A neutral vacant indium site (VIn) (site 1 of 3) in In$_3$GaAl$_3$P$_7$ (Cm) (simulation box of 42 atoms) was studied in DFT-r2SCAN, where its mean outward relaxation of the nearest neighbours around the defect equals -0.232 Å and its maximum host-atom displacement Δr$_{max}$ equals 0.348 Å.